DFT results

Mg2SiO4 (Fd-3m), +2.4% uniaxial strain along [001], other dimensions held by GGA-PBEsol => effective mass of electrons 0.38 m_0